Calculated properties

- Li3AuS2 in Ibam: HSE06+D3 volume of the unit cell 377.3 Å³, number of formula units Z 4
- IrRuNb2O8 in Imm2: PBEsol unit-cell volume 266.8 Å³, number of atoms in the cell 24